Simulation summary

Compound  Symmetry  Functional  Remark  Result
GeC  #187  DFT (r2SCAN)  -  conventional cell volume (2 atoms) 22.24 Å³
ilmenite-type NiMnO₃  -  DFT (r2SCAN)  -  conventional cell volume (hexagonal axes) 278.7 Å³; number of atoms in the cell 30
ordered AlAs₀.₈₇₅P₀.₁₂₅  #216  hybrid DFT (HSE06)  -  conventional cell volume (64 atoms) 1446 Å³
Ba₂Mn₃As₂O₂  #119  MACE-MPA-0 (machine-learned potential)  -  conventional cell volume (Z = 2) 377.9 Å³
Ag₂HgPbS₂Te₂  #5  DFT (PBEsol)  -  conventional cell volume 460.2 Å³; number of atoms in the cell 16
CGeSi₈  #160  GFN1-xTB (tight binding)  -  conventional cell volume (hexagonal axes, Z = 3) 599.4 Å³
RbBrF₆  #225  PBE0  -  conventional cell volume (Z = 4) 830.7 Å³
HfSi5CGe5  P3m1  DFT (PBEsol)  -  conventional cell volume 244.2 Å³; number of atoms in the cell 12; volume per atom 20.35 Å³
SrTiO₃  #38  PBE+U  doubtful  conventional cell volume (10 atoms) 124.0 Å³; volume per atom 12.40 Å³
Zn₄Al₃  #176  DFT (PBEsol)  -  conventional cell volume 213.7 Å³; number of formula units Z 2
2H-CuInO2  P63/mmc  PET-OMAD-S (machine-learned potential)  -  conventional cell volume (8 atoms) 109.2 Å³; volume per atom 13.65 Å³
Ge4SSeTe2  C2/m  DFT (r2SCAN)  -  conventional cell volume 377.9 Å³; number of formula units Z 2